Computed values

## natrolite (Na<sub>2</sub>Al<sub>2</sub>Si<sub>3</sub>O<sub>10</sub>·2H<sub>2</sub>O)
r²SCAN results
electrons per atom (filled shells, Al 3p): 0.7
band centre from the valence band top (filled shells, Al 3p): -3.45 eV
electrons per atom (filled shells, H 1s): 0.4
band centre from the valence band top (filled shells, H 1s): -6.67 eV
electrons per atom (filled shells, Si 3p): 0.9
band centre from the valence band top (filled shells, Si 3p): -4.15 eV

## ScTiCuAl3 (space group P3m1), 1 + 1 superlattice
HSE06 results
density of states within about 0.4 eV of the Fermi level: 0.396 states/eV per atom

## Sn<sub>2</sub>PbSrO<sub>6</sub> (space group No. 121), -1.5% (100) biaxial strain
HSE06 results
onset of strong absorption (10 per μm): 4.918 eV
reflectance at 589 nm: 12.16 %
refractive index at 589 nm: 2.071
extinction coefficient at 589 nm: 0.000
refractive index at 193 nm: 2.501
extinction coefficient at 193 nm: 0.785

## BiSbPo (space group No. 156)
r2SCAN+rVV10 results
density: 8.66 g/cm³
energy above competing phases: 66 meV/atom
cohesive energy: 2.62 eV/atom
states at Fermi level: 0.055 per eV per atom

## GaCo<sub>2</sub>Ru (space group No. 225)
SOGGA results
remark: without LO-TO splitting
highest zone-center phonon: 242 cm-1

## polar orthorhombic hafnium(IV) oxide (space group No. 29), S<sub>O</sub> defect, Wyck. 4a, frac. coords. 0.13 0.43 0.36
HSE06 results
transition level above valence band (+4/+2): 1.18 eV
transition level below conduction band (+4/+2): 4.90 eV
transition level above valence band (+2/0): 1.97 eV
transition level below conduction band (+2/0): 4.12 eV

## Mn2Cu3Ge (space group P63/mmc)
r²SCAN results
field gradient Vzz (Mn): -1.58 ×10²¹ V/m²
field gradient's asymmetry (Mn): 0.17
quadrupole coupling size (Mn): 12.6 MHz
highest NQR line (Mn): 3.75 MHz
field gradient Vzz (Cu): -3.39 ×10²¹ V/m²
field gradient's asymmetry (Cu): 0.31

## BiTm<sub>2</sub>Rb<sub>3</sub>S<sub>6</sub> (space group No. 12)
r2SCAN+rVV10 results
electron effective mass: 0.65 m_e

## IrP<sub>2</sub>O<sub>7</sub> (space group No. 2)
r²SCAN results
elastic constant (C45): -31.4 GPa
elastic constant (C46): -15.5 GPa
elastic constant (C56): 15.4 GPa

## vanadium(IV) sulfide (VS<sub>2</sub>) (space group No. 160), -3.6% strain applied along the [1-100] axis
rVV10 results
magnetic moment: 0.28 μB/atom

## HgI2 (space group Cmc21), at 1 GPa
HSE06+BSE results
binding energy of the lowest direct exciton: 0.440 eV
expt.: HgI2 (phase not stated) at ambient pressure: exciton binding energy = 0.029 eV (single crystal, 4.2 K, E perpendicular to c, exciton absorption series)

## Zn<sub>4</sub>CdO<sub>5</sub> (space group No. 119), CB electrons
HSE06 + SOC results
Seebeck coefficient at 600 K (doping 1e+18 per cm³): -400 μV/K
Seebeck coefficient at 600 K (doping 1e+19 per cm³): -211 μV/K
Seebeck coefficient at 600 K (doping 1e+20 per cm³): -71 μV/K

## NpPb<sub>2</sub>NaO<sub>6</sub> (space group No. 14)
r²SCAN results
volume: 15.7 Å³/atom

## Y<sub>3</sub>SbSe<sub>2</sub> (space group No. 71)
HSE06 results
theoretical band gap: 0.00 eV

## PdEu (space group No. 63)
LDA results
mean Fermi velocity: 0.367 10⁵ m/s
spin polarisation near the Fermi level: 95.46 %
largest spin moment on one atom: 6.660 μB

## K<sub>4</sub>O<sub>2</sub>Br<sub>3</sub> (space group No. 15)
HSE06 results
theoretical least direct gap: 2.81 eV